Simulation summary

Formula	Symmetry	Method	Result
YIr2Be2	I4/mmm	r²SCAN	density 10.81 g/cm³; cohesive energy 5.94 eV/atom; states at Fermi level 0.27 per eV per atom
La2OsC2	Pnma	r²SCAN	volume 19 Å³ per atom
Sc3Rh2PtSn3	P-62m	r²SCAN	volume 19 Å³ per atom
Li3Ni2Al3O8	R-3m	r²SCAN	volume 8 Å³ per atom